{"formula": "TiGe2F9", "sg": "P-1, No. 2", "xc": "DFT (r2SCAN)", "cell volume (48 atoms) [Å³]": 817.4}
{"formula": "W2Mo", "sg": "I4/mmm", "xc": "PET-OMat-S (machine-learned potential)", "volume of the unit cell (6 atoms) [Å³]": 96.25, "volume per atom [Å³]": 16.04}
{"formula": "ZrNiGeAs", "sg": "P4/nmm, No. 129", "xc": "DFT (r2SCAN)", "unit cell volume [Å³]": 128.8, "number of atoms in the cell": 8}
{"formula": "MoTi3Si2", "sg": "Fmm2, No. 42", "xc": "PET-MAD-S 1.6 (machine-learned potential)", "unit-cell volume (24 atoms) [Å³]": 361.5}
{"formula": "hexagonal nickel(II) selenide", "sg": "P6_3/mmc, No. 194", "xc": "DFT (PBEsol)", "unit cell volume (Z = 2) [Å³]": 58.99, "volume per atom [Å³]": 14.75}
{"formula": "VLiBr3", "sg": "R32, No. 155", "xc": "r²SCAN+rVV10", "volume of the conventional unit cell (hexagonal axes, 60 atoms) [Å³]": 1396}
{"formula": "Sn2Rh", "sg": "Fm-3m, No. 225", "xc": "vdW-DF3-opt2", "volume of the conventional unit cell [Å³]": 257.1, "number of formula units Z": 4}
{"formula": "Hg4CdSe2STe2", "sg": "Cm, No. 8", "xc": "SG4", "volume of the unit cell (20 atoms) [Å³]": 604.6}
{"formula": "Zr15HgBi16O56", "sg": "P1, No. 1", "xc": "DFT (r2SCAN)", "volume of the conventional unit cell [Å³]": 1316, "number of formula units Z": 1}
{"formula": "Zn3Cu2La2", "sg": "C2/m, No. 12", "xc": "DFT (r2SCAN)", "volume of the unit cell [Å³]": 276.6, "number of formula units Z": 2}
{"formula": "IrBi2Te5", "sg": "C2/m, No. 12", "xc": "r²SCAN+rVV10", "cell volume [Å³]": 4409, "number of formula units Z": 18}
{"formula": "Pr2ZnBi4", "sg": "P-4m2", "xc": "DFT (r2SCAN)", "unit-cell volume (Z = 1) [Å³]": 211.8}